[r2SCAN+rVV10] LaAgSe2 in R-3m: electron mass (in the ab plane) = 1.1 m_e, electron mass (along c) = 1.0 m_e
[MACE-MPA-0 (machine-learned potential)] HfSeH2 in R3m: bulk modulus = 83 GPa